DFT results

When Va_H in CaH2P2O7 (C2/c, No. 15) (in the growth limit that most favours this defect) is calculated with r2SCAN with HSE06 band edges (remark: further charges may be stable), the formation energy at the VBM for charge state 0 is 1.93 eV and the formation energy at the VBM for charge state -1 is 3.76 eV.
We ran r2SCAN with HSE06 band edges on Mg_Ga in Ga5As3S3 (Pmm2, No. 25) (2g position, fractional coordinates 0, 0.35, 0.03, growth environment where the defect forms most readily) (remark: further charges may be stable) and found that its formation energy at the VBM for charge state 0 is 1.21 eV and its formation energy at the VBM for charge state -1 is 1.70 eV.
We ran r2SCAN with HSE06 band edges on H_i in ZrP2S6 (P42/m, No. 84) (in the growth limit that most favours this defect) and found that its formation energy at the VBM for charge state +1 is -0.05 eV and its formation energy at the VBM for charge state -1 is 3.58 eV.
When S_Se in ordered CaSe0.2S0.8 (C2/m, No. 12) (in the growth limit that most favours this defect) is calculated with r2SCAN with HSE06 band edges, the formation energy at the VBM for charge state 0 is -0.05 eV.
When Be_B in B2AsP (P-4m2, No. 115) (in the growth limit that most favours this defect) is calculated with r2SCAN with HSE06 band edges, the formation energy at the VBM for charge state 0 is 1.70 eV and the formation energy at the VBM for charge state -1 is 1.76 eV.
When Va_Se in Bi4P6Se18 (P-1, No. 2) (2i site, fractional coordinates 0.17, 0.78, 0.3, growth regime where this defect forms most readily) is calculated with r2SCAN+rVV10 with HSE06 band edges (remark: further charges may be stable), the formation energy at the VBM for charge state 0 is 0.46 eV.
We ran r2SCAN with HSE06 band edges on Y vacancy in Y2S3 (Pnma) (site 4c at 0.19 0.25 0.5, in the growth that favours it most) (remark: further charges may be stable) and found that its formation energy at the VBM for charge state +1 is 1.34 eV, its formation energy at the VBM for charge state -1 is 3.28 eV and its formation energy at the VBM for charge state -3 is 5.02 eV.
When W_Al in wurtzite AlN (in the growth limit that most favours this defect) is calculated with r2SCAN with HSE06 band edges, the formation energy at the VBM for charge state +3 is -3.70 eV, the formation energy at the VBM for charge state +1 is 0.42 eV, the formation energy at the VBM for charge state 0 is 4.62 eV, the formation energy at the VBM for charge state -1 is 9.34 eV and the formation energy at the VBM for charge state -2 is 14.89 eV.